DFT results

compound, space group, method, result
CaV2O4, Fddd, r²SCAN+U, volume of the conventional unit cell 672.6 Å³; number of atoms in the cell 56; volume per atom 12.01 Å³
cubic BaNbF7, Pa-3, r²SCAN, conventional cell volume 970.6 Å³; number of atoms in the cell 72
MoTaAs3, C2/m, MACE-MPA-0 (machine-learned potential), volume of the unit cell 364.6 Å³; number of atoms in the cell 20
hexagonal carborundum, P6_3/mmc, DFT-LDA, cell volume V (Z = 2) 56.46 Å³